Calculated properties

MnTiO4 [P21/c] was studied in HSE06, where its calculated electronic band gap equals 2.39 eV.
Within r²SCAN+U+rVV10, monoclinic FeZrF7 [C2/m] is found to have a calculated electronic band gap of 4.08 eV.
Within r2SCAN, hexagonal K3SrSi8 [P6/mmm] is found to have a calculated electronic band gap of 0.00 eV.
monoclinic BiScO4 [P2/c] was studied in HSE06, where its calculated electronic band gap equals 2.58 eV.
Within r2SCAN, trigonal Sn3GeS2Se6 [P3m1] (biaxially strained by -1.6% in the (0001) plane) (remark: doubtful: the gap is so narrow that the bands may be crossed or inverted) is found to have a calculated electronic band gap of 0.14 eV.
monoclinic Ti4MoWC4 [Pm] (biaxially strained by +0.75% in the (001) plane) was studied in optB86b-vdW, where its calculated electronic band gap equals 0.00 eV.
Within HSE06, orthorhombic LiSb3O4F2 [Amm2] is found to have a calculated electronic band gap of 3.69 eV.
Within HSE06, monoclinic Ge3CO8 [C2] is found to have a calculated electronic band gap of 5.80 eV.
tetragonal LiBaSF [P4/nmm] was studied in r2SCAN, where its calculated electronic band gap equals 4.08 eV.
trigonal CsKSn2Bi2 [P3m1] was studied in HSE06, where its calculated electronic band gap equals 0.18 eV.
Within HSE06, tetragonal YTiVIr2 [I-4m2] (constrained to the YTiNbIr2 lattice) is found to have a calculated electronic band gap of 0.00 eV.
Within HSE12s, the (110) tetragonal HgSb2 surface [I41/amd] (film 8.2 angstroms in thickness) is found to have a calculated electronic band gap of 0.77 eV.
Within r2SCAN, LaCu2Al4Si [Pmm2] is found to have a calculated electronic band gap of 0.00 eV.
orthorhombic Mo3Pt5 [Pbam] was studied in r²SCAN+D3(BJ), where its calculated electronic band gap equals 0.00 eV.
Ca3CuN2O [P4/mmm] was studied in HISS, where its calculated electronic band gap equals 0.00 eV.
Within HSE06, MgBe2TeO6 [C2/c] is found to have a calculated electronic band gap of 4.35 eV.
Within HSE06, CsPbGaF6 [P312] is found to have a calculated electronic band gap of 5.80 eV.
monoclinic KSiAsTe [P21/c] was studied in HSE06, where its calculated electronic band gap equals 2.29 eV.
Within HSE06, a (11-20) thin film of HfAgZn (~9 Å thick, outermost Ag replaced by Au) is found to have a calculated electronic band gap of 0.00 eV.
the (10-11) rhombohedral MgPd6Ga8 surface [R-3] (film 11.8 angstroms in thickness) was studied in MS-PBEl, where its calculated electronic band gap equals 0.00 eV.
monoclinic VAuGa [P21/m] was studied in HSE06, where its calculated electronic band gap equals 0.00 eV.
Within r²SCAN+U, orthorhombic SrCo2O4 [Pmmn] is found to have a calculated electronic band gap of 2.71 eV.
Within HSE06, hexagonal K6PbSe4 [P63mc] is found to have a calculated electronic band gap of 2.44 eV.
A free-standing 2D crystal of monoclinic TiSnPtS6 [Cm] (1 layer thick) was studied in HSEsol, where its calculated electronic band gap equals 1.72 eV.